Calculated properties

## monoclinic Mn-Fe compound MnFe5 (space group P2/m)
PBEsol results
unit cell volume: 64.66 Å³
number of atoms in the cell: 6

## tetragonal CaPbSe2 (calcium lead selenide) (space group P4/mmm)
PET-OMat-S (machine-learned potential) results
unit cell volume: 113.7 Å³
number of atoms in the cell: 4
volume per atom: 28.42 Å³

## tetragonal ScAl4N5 (scandium aluminum nitride) (space group I-4m2)
PET-MAD-S 1.6+D3(BJ) (machine-learned potential) results
unit cell volume: 221.3 Å³
number of formula units Z: 2

## trigonal Co-Pt-Ni compound CoPt2Ni (space group P3m1)
PET-OMat-S (machine-learned potential) results
unit cell volume: 54.38 Å³
number of atoms in the cell: 4

## orthorhombic BaCa2P2 (barium calcium phosphide) (space group Cmc21)
MACE-MPA-0 (machine-learned potential) results
unit cell volume (Z = 4): 581.4 Å³
volume per atom: 29.07 Å³

## TiMoPt2Al4 (space group Pmmm)
AM05 results
unit cell volume: 117.8 Å³
number of formula units Z: 1
volume per atom: 14.72 Å³

## rhombohedral ordered Ti0.2Zr0.8 (space group R-3m)
TM results
unit cell volume (hexagonal axes): 322.3 Å³
number of atoms in the cell: 15

## cubic K3Sb (space group Fm-3m)
PBEsol results
unit cell volume: 592.2 Å³
number of formula units Z: 4

## tetragonal Cs2SrMn4As4 (cesium strontium manganese arsenide) (space group I4/mmm)
r2SCAN+rVV10 results
unit cell volume (Z = 2): 550.4 Å³

## tetragonal ordered W0.75Mo0.25 (space group I4/mmm)
EAM (force field) results
unit cell volume: 254.2 Å³
number of atoms in the cell: 16

## cubic SnCoGe (tin cobalt germanide) (space group F-43m)
SOGGA results
unit cell volume: 199.8 Å³
number of formula units Z: 4
volume per atom: 16.65 Å³

## BaFeAsF (space group P4/nmm)
r2SCAN results
unit cell volume (Z = 2): 165.9 Å³